Simulation summary

Ag10Si4O13 (space group P-1), hydrogen at an interstitial site / HSE06 hybrid DFT / transition level ε(0/+1) measured from the VBM: 1.58 eV / donor ionization energy (0/+1): 0.05 eV
C16H12Cl2OS (space group P21) / HSE06 hybrid DFT / calculated band-gap energy: 2.1 eV
YHf3N4 (space group P6_3/mmc), isolated Os impurity / r2SCAN meta-GGA / enthalpy of dissolution per Os atom: 3.04 eV / Os dissolution enthalpy under solute-saturated conditions: 3.04 eV / volume change per Os solute atom: -2.8 Å3
non-crystalline Si45N55 (at.%, ρ = 2.443 g/cm³) / r2SCAN+rVV10 (remark: a learned potential made the glass) / ion-clamped dielectric constant: 4.14 / static dielectric constant ε0: 7.99
Cu5O4(AsO4)2 (space group P-1) / r2SCAN meta-GGA / total magnetic moment per atom: 0.0 μB/atom
Y2PtZn3 (space group Pmm2) / r2SCAN meta-GGA / bulk elastic modulus: 85 GPa
Sc2MnFeSi2C (space group Cm) / r2SCAN meta-GGA / elastic tensor component C46: 1.1 GPa
TbCoGa5 (space group P4/mmm) / DFT (PBEsol) / ρ: 8.08 g/cm3 / formation energy ΔEcp relative to the most competing phases: -4 meV atom⁻¹ / DOS(EF): 0.27 per eV per atom
Ba4PtTi3O12 (space group P3m1) / r2SCAN shifted to the HSE06 gap / calculated E_onset − Eg: 0.35 eV / direct absorption onset at α = 10 μm⁻¹: 4.24 eV / 589 nm absorption coefficient due to k-conserving transitions: 0.00 per μm / ideal solar cell efficiency for a 0.5 μm thick absorber with direct absorption only: 5.1 %
Fr5Br4Cl (space group Immm) / r2SCAN+rVV10 shifted to the HSE06 gap / direct absorption onset at α = 1 μm⁻¹: 5.15 eV / calculated E_onset − Eg: 0.14 eV / direct absorption onset at α = 10 μm⁻¹: 6.01 eV / 589 nm absorption coefficient due to k-conserving transitions: 0.00 per μm / ideal solar cell efficiency for a 0.5 μm thick absorber with direct absorption only: 0.0 %
SrCuCr2O8 (space group P-1) / HSE06 hybrid DFT / max abs(m) in Cu atomic spheres: 0.76 μ_B
Cs3Sm2TmSe6 (space group C2/m) / r2SCAN+rVV10 (remark: 4f levels left out) / energy above the convex hull: 3 meV atom⁻¹ / ρ: 5.73 g/cm3
magnesium/cadmium selenide (10-10) contact / r2SCAN meta-GGA / areal energy density of the interface: -1.39 J/m^2
Pb2HfSe4 (space group I4/mmm) / HSE06 hybrid DFT / V/N: 29 Å³ per atom
Li3Cd20SbSe24 (space group R3) / r2SCAN+rVV10 / total magnetic moment per atom: 0.0 μB/atom
tungsten disulfide monolayer contacted by hafnium nitride (100) / r2SCAN+rVV10 / work of adhesion W_adh for rigid separation: 1.16 J/m^2 / monolayer–substrate separation: 2.83 Å / work function Φ of the contact: 2.27 eV / ΔE_vac on adding the sheet: 1.88 eV
NiRuSb6 (space group C2/m) / r2SCAN meta-GGA / D(EF): 0.014 per eV per atom
YSiSe3 (space group P21/c), Se vacancy, site 4e at 0.28 0.69 0.93 / r2SCAN with HSE06 band edges (remark: further charges may be stable) / ZPL (e⁻ capture at q = +2): 2.00 eV / Franck–Condon relaxation energy on electron trapping by the +2 charge state: 1.56 eV / average phonon energy for electron capture in charge state +2: 8 meV / Huang–Rhys factor (lower bound) for electron capture in the +2 charge state: 202.0 / classical ΔEb for nonradiative electron capture at charge +2: 0.03 eV
xenotime-type ScAsO4 / r2SCAN meta-GGA / V/N: 12 Å³ per atom
orthorhombic perovskite SrZrO3 (space group Pnma), +1% isotropic strain within the (100) plane / r2SCAN meta-GGA / electron effective mass: 0.68 m_0
Zn4O3S (space group I-42m), -1.6% uniaxial strain along [110] / optB88-vdW / electron effective mass: 0.15 m_0
Zr4SiC2 (space group Cmcm) / r2SCAN with the coupling to phonons / Sommerfeld coefficient γ (r2SCAN, SOC-corrected where applicable): 10.83 mJ/(mol K²)
Y6RhZn (space group I4/mmm) / r2SCAN meta-GGA / E_form: -0.3 eV/atom
Al2Se5 (space group C2/m), at p = 3 GPa / r2SCAN+rVV10 / calculated band-gap energy: 1.6 eV